{"compound": "trigonal AgScSe2", "space_group": "P-3m1", "method": "GGA-PBEsol", "min. optical phonon freq. at Γ (imag. as negative) [cm-1]": 63.38, "directionally averaged linear coefficient of thermal expansion (CTE) at 300 K [ppm/°C]": 17.83, "α_⊥c(300 K) [ppm/°C]": 15.10, "linear thermal expansion coefficient parallel to the c axis at 300 K [ppm/°C]": 23.30, "Grüneisen parameter at 300 K": 2.112, "constant-pressure heat capacity at 300 K [J/(mol K)]": 99.08}
{"compound": "rhombohedral Ni", "space_group": "R-3m", "method": "PBEsol+DMFT", "Sommerfeld parameter γ [mJ/(mol K²)]": 23.52, "lab value": "Ni (Fm-3m): Sommerfeld coefficient = 7.3 mJ/(mol K²) (calorimetry)"}
{"compound": "cubic RuMoWV", "space_group": "F-43m", "system": "(110) slab, d_slab = 4.3 Å", "method": "PBEsol+DMFT", "Sommerfeld parameter γ [mJ/(mol K²)]": 10.800}
{"compound": "kesterite-type SnZnCu2Se4", "method": "r²SCAN", "constant-volume heat capacity at 50 K [J/(mol K)]": 74.4, "constant-volume heat capacity at 100 K [J/(mol K)]": 140.0, "constant-volume heat capacity at 200 K [J/(mol K)]": 180.8, "constant-volume heat capacity at 298 K [J/(mol K)]": 190.4, "constant-volume heat capacity at 600 K [J/(mol K)]": 197.6, "constant-volume heat capacity at 1000 K [J/(mol K)]": 198.4}
{"compound": "orthorhombic PtV", "space_group": "Pmma", "method": "r²SCAN", "E_hull [meV per atom]": 34, "cohesive energy [eV/atom]": 5.82, "Fermi-level density of states [per eV per atom]": 0.65, "Sommerfeld constant without mass enhancement [mJ/(mol K²)]": 3.06, "crystal density [g/cm^3]": 14.27, "heat of formation with spin-orbit effects included [eV/atom]": -0.640}
{"compound": "rhombohedral IrCsCl6", "space_group": "R-3m", "method": "r2SCAN+rVV10", "E_hull [meV per atom]": 41, "cohesive energy [eV/atom]": 3.09, "Fermi-level density of states [per eV per atom]": 0.51, "Sommerfeld constant without mass enhancement [mJ/(mol K²)]": 9.68, "crystal density [g/cm^3]": 3.88, "heat of formation with spin-orbit effects included [eV/atom]": -1.085}
{"compound": "monoclinic SnIn3Se6", "space_group": "P2_1/m", "method": "r2SCAN+rVV10", "E_hull [meV per atom]": 68, "cohesive energy [eV/atom]": 3.31, "Fermi-level density of states [per eV per atom]": 0.12, "Sommerfeld constant without mass enhancement [mJ/(mol K²)]": 2.8, "crystal density [g/cm^3]": 6.09, "heat of formation with spin-orbit effects included [eV/atom]": -0.550}
{"compound": "tetragonal LiCsBr2", "space_group": "P4/nmm", "method": "r2SCAN+rVV10", "phonon entropy at 50 K [J/(mol K)]": 41.2, "phonon entropy at 100 K [J/(mol K)]": 87.2, "phonon entropy at 200 K [J/(mol K)]": 146.0, "phonon entropy at 298 K [J/(mol K)]": 183.6, "phonon entropy at 600 K [J/(mol K)]": 251.6, "phonon entropy at 1000 K [J/(mol K)]": 302.4}
{"compound": "tetragonal Nb5Se2", "space_group": "I4/mmm", "method": "r2SCAN+rVV10", "E_hull [meV per atom]": 14, "cohesive energy [eV/atom]": 6.14, "Fermi-level density of states [per eV per atom]": 0.62, "Sommerfeld constant without mass enhancement [mJ/(mol K²)]": 10.22, "crystal density [g/cm^3]": 7.83}
{"compound": "GaAl2Sb3", "space_group": "P3m1", "method": "PET-OMAD-S (machine-learned potential)", "entropy S at T = 298.15 K [J/(mol K)]": 211.02}
{"compound": "tetragonal AgRu8", "space_group": "I4/mmm", "system": "at the lattice parameters of Ni8Ag", "method": "PBEsol+DMFT", "Sommerfeld parameter γ [mJ/(mol K²)]": 16.398}
{"compound": "rhombohedral PaBaAs2", "space_group": "R-3m", "method": "r2SCAN+rVV10", "E_hull [meV per atom]": 1, "cohesive energy [eV/atom]": 5.13, "Fermi-level density of states [per eV per atom]": 0.66, "Sommerfeld constant without mass enhancement [mJ/(mol K²)]": 6.24, "crystal density [g/cm^3]": 7.16, "heat of formation with spin-orbit effects included [eV/atom]": -1.343}
{"compound": "monoclinic PaNiBaSe4", "space_group": "P2_1/m", "method": "r2SCAN+rVV10", "E_hull [meV per atom]": 48, "cohesive energy [eV/atom]": 5.04, "Fermi-level density of states [per eV per atom]": 0.25, "Sommerfeld constant without mass enhancement [mJ/(mol K²)]": 4.20, "crystal density [g/cm^3]": 7.20, "heat of formation with spin-orbit effects included [eV/atom]": -1.501}
{"compound": "Cs2Pd3Te4", "space_group": "Fmmm", "method": "r2SCAN+rVV10", "constant-volume heat capacity at 50 K [J/(mol K)]": 122.4, "constant-volume heat capacity at 100 K [J/(mol K)]": 181.8, "constant-volume heat capacity at 200 K [J/(mol K)]": 211.5, "constant-volume heat capacity at 298 K [J/(mol K)]": 218.7, "constant-volume heat capacity at 600 K [J/(mol K)]": 223.2, "constant-volume heat capacity at 1000 K [J/(mol K)]": 224.1}
{"compound": "Co3IrGeSi3", "space_group": "R3", "method": "PBEsol+DMFT", "Sommerfeld parameter γ [mJ/(mol K²)]": 3.888}
{"compound": "Ta2Co", "space_group": "I4/mcm", "system": "-2% biaxial strain in the (001) plane", "method": "PBEsol+DMFT", "Sommerfeld parameter γ [mJ/(mol K²)]": 6.351}
{"compound": "rhombohedral Ni3Fe2Mn2", "space_group": "R3m", "system": "pressure: 5 GPa", "method": "PBEsol+DMFT", "Sommerfeld parameter γ [mJ/(mol K²)]": 65.464}
{"compound": "monoclinic Am2O2Br", "space_group": "C2/m", "method": "r²SCAN", "E_hull [meV per atom]": 0.0, "cohesive energy [eV/atom]": 5.20, "Fermi-level density of states [per eV per atom]": 0.52, "Sommerfeld constant without mass enhancement [mJ/(mol K²)]": 6.15, "crystal density [g/cm^3]": 9.46, "heat of formation with spin-orbit effects included [eV/atom]": -2.896}
{"compound": "tetragonal Zn4PtPd15", "space_group": "P4/mmm", "method": "r²SCAN", "E_hull [meV per atom]": 34, "cohesive energy [eV/atom]": 3.92, "Fermi-level density of states [per eV per atom]": 1.20, "Sommerfeld constant without mass enhancement [mJ/(mol K²)]": 56.8, "crystal density [g/cm^3]": 11.67, "heat of formation with spin-orbit effects included [eV/atom]": -0.264}
{"compound": "orthorhombic Pt4Sc5Si6", "space_group": "Immm", "method": "r²SCAN", "E_hull [meV per atom]": 0.0, "cohesive energy [eV/atom]": 5.88, "Fermi-level density of states [per eV per atom]": 0.27, "Sommerfeld constant without mass enhancement [mJ/(mol K²)]": 9.6, "crystal density [g/cm^3]": 7.85, "heat of formation with spin-orbit effects included [eV/atom]": -1.146}
{"compound": "orthorhombic CuFeGe", "space_group": "Cmcm", "method": "PBEsol+DMFT", "Sommerfeld parameter γ [mJ/(mol K²)]": 23.031}
{"compound": "orthorhombic Cu4Se3Br", "space_group": "Pmn2_1", "method": "r²SCAN", "E_hull [meV per atom]": 24, "cohesive energy [eV/atom]": 3.29, "Fermi-level density of states [per eV per atom]": 0.65, "Sommerfeld constant without mass enhancement [mJ/(mol K²)]": 12.24, "crystal density [g/cm^3]": 5.66}
{"compound": "NaAlO2", "space_group": "P41212", "method": "r²SCAN", "constant-volume heat capacity at 50 K [J/(mol K)]": 9.6, "constant-volume heat capacity at 100 K [J/(mol K)]": 28.8, "constant-volume heat capacity at 200 K [J/(mol K)]": 56.0, "constant-volume heat capacity at 298 K [J/(mol K)]": 71.6, "constant-volume heat capacity at 600 K [J/(mol K)]": 90.4, "constant-volume heat capacity at 1000 K [J/(mol K)]": 96.0, "lab value": "NaAlO2 (Pna21): heat capacity = 73.3 J/(mol K) (298 K)"}
{"compound": "amorphous SiO2–Li2O (94.7 mol% SiO2, 5.3 mol% Li2O)", "method": "r2SCAN+rVV10", "remark": "a learned potential made the glass", "vibrational contribution to the entropy at 300 K [k_B per atom]": 1.71, "vibrational zero-point energy [meV per atom]": 103}